Computed values

formula  space group  method  unit cell volume [Å³]  number of formula units Z
FeSc2O4(OH)  Cc  r²SCAN  413.6  4
ZrSiTe  P4/nmm  PET-OMAD-S (machine-learned potential)  125.1  2